First-principles data

At the r²SCAN level, hexagonal manganese mononitride (MnN) (space group P6_3mc, #186) (remark: the magnetic order is undecided) shows a largest atomic moment of 3.00 μB, a magnetisation of 0.00 T and a size of the spin polarisation at Fermi level of 0.00 %. Measurements on MnN (θ, tetragonally distorted rocksalt, I4/mmm) find an ordered moment of 3.3 μB (for Mn, 298 K, neutron powder diffraction).